Computed values

Task: estimate the rigid-ion Morse (force field) result for Al2Sn2Si2O11 [P-1] (remark: doubtful: it includes the strain energy of another functional's geometry).
Answer: mixing energy relative to Al2Si4O11 and Al2Sn4O11 in the P-1 structure 292.6 meV per atom